First-principles data

r2SCAN+U gives Br$_{5}$TlU (C2/c) a unit cell volume (28 atoms) of 1108 Å³.

r2SCAN+rVV10 predicts that zirconium tetrachloride (I4/mmm) has a unit cell volume of 261.6 Å³ and a number of atoms in the cell of 10.

HSE06+D3 predicts that Ba$_{11}$F$_{21}$Sb$_{3}$Te$_{5}$ (P3m1) has a unit cell volume of 882.4 Å³ and a number of formula units Z of 1.

r2SCAN predicts that NbO$_{4}$W (Cmmm) has a unit cell volume (12 atoms) of 136.8 Å³.

RPBE gives LiNa$_{2}$S$_{6}$Sc$_{3}$ (P2/m) a unit cell volume of 231.2 Å³ and a number of atoms in the cell of 12.

r2SCAN gives Eu3Al2P4 (C2/c) a unit cell volume (Z = 4) of 847.4 Å³ and a volume per atom of 23.54 Å³.

r2SCAN predicts that half-Heusler RhSbZr has a unit cell volume (Z = 4) of 249.8 Å³.

EAM (force field) gives Co$_{2}$NiTa (R$\bar{3}$m) a unit cell volume (hexagonal axes) of 437.4 Å³ and a number of formula units Z of 9.

vdW-DF-cx predicts that I$_{9}$Rb$_{3}$Rh$_{2}$ (P6$_{3}$/mmc) has a unit cell volume (Z = 2) of 1049 Å³ and a volume per atom of 37.48 Å³.

MACE-MPA-0 (machine-learned potential) predicts that S$_{4}$V$_{5}$ (I4/m) has a unit cell volume (18 atoms) of 253.0 Å³ and a volume per atom of 14.06 Å³.

MACE-MPA-0 (machine-learned potential) gives I$_{4}$MnRb$_{2}$ (I4/mmm) (remark: not the ground state) a unit cell volume (Z = 2) of 630.5 Å³ and a volume per atom of 45.04 Å³.

r2SCAN-L gives MoPd$_{4}$ (I4/m) a unit cell volume (10 atoms) of 151.2 Å³.

SCAN predicts that barium (Im$\bar{3}$m) has a unit cell volume of 129.2 Å³, a number of atoms in the cell of 2 and a volume per atom of 64.58 Å³.

PBEsol gives ordered Mg$_{0.5}$Zn$_{0.5}$S$_{0.75}$Te$_{0.25}$ (R3m) a unit cell volume (hexagonal axes, 24 atoms) of 553.6 Å³.

PBEsol predicts that CuNbRu (P6$_{3}$/mmc) has a unit cell volume of 84.26 Å³, a number of formula units Z of 2 and a volume per atom of 14.04 Å³.

LDA gives Au$_{3}$PtSn$_{4}$ (P2/m) a unit cell volume (Z = 1) of 172.3 Å³ and a volume per atom of 21.53 Å³.

r2SCAN gives B$_{2}$Cu$_{4}$Sc$_{3}$Si$_{2}$ (Immm) a unit cell volume (Z = 2) of 294.1 Å³.

PET-MAD-S 1.6 (machine-learned potential) predicts that ZnSnCTe (R3m) has a unit cell volume (hexagonal axes, 12 atoms) of 256.6 Å³.

r2SCAN predicts that TaVNi (Cmcm) has a unit cell volume (Z = 8) of 333.1 Å³.

PBEsol gives Fe$_{3}$NbTa$_{2}$ (P4/mmm) a unit cell volume of 83.36 Å³, a number of atoms in the cell of 6 and a volume per atom of 13.89 Å³.

PBEsol gives Bi4Ta6Nb12O13 (P4/mmm) a unit cell volume (35 atoms) of 539.7 Å³.

PET-OMat-S (machine-learned potential) gives Cd$_{2}$MgTe$_{3}$ (P3m1) a unit cell volume of 428.8 Å³ and a number of atoms in the cell of 12.

PBEsol gives In$_{2}$Te$_{3}$Zr (C2/m) a unit cell volume of 718.4 Å³ and a number of atoms in the cell of 24.

rev-vdW-DF2 gives BrHf$_{2}$IN$_{2}$ (Pmm2) a unit cell volume of 134.6 Å³ and a number of formula units Z of 1.

PBEsol gives AuCuSn$_{8}$ (C222) a unit cell volume of 482.1 Å³ and a number of atoms in the cell of 20.

PBEsol gives AuTi$_{2}$ (I4/mcm) a unit cell volume (12 atoms) of 206.2 Å³.

r2SCAN+rVV10 predicts that K$_{3}$NaNp$_{2}$Se$_{6}$ (C2/m) has a unit cell volume of 702.5 Å³ and a number of formula units Z of 2.

PBEsol gives NbHfO4 (No. 141) a unit cell volume of 250.6 Å³ and a number of atoms in the cell of 24.

PET-OMat-S+D3(BJ) (machine-learned potential) gives Ga$_{2}$SiTe (P3m1) a unit cell volume of 102.2 Å³ and a number of atoms in the cell of 4.

PET-MAD-S 1.6 (machine-learned potential) predicts that NiAgCu2 (P21/m) has a unit cell volume (8 atoms) of 102.1 Å³ and a volume per atom of 12.76 Å³.

MACE-MPA-0 (machine-learned potential) gives AlNi$_{4}$Sc (Cmmm) a unit cell volume of 159.7 Å³ and a number of formula units Z of 2.

r2SCAN predicts that ThAsH (P-6m2) has a unit cell volume of 56.88 Å³ and a number of atoms in the cell of 3.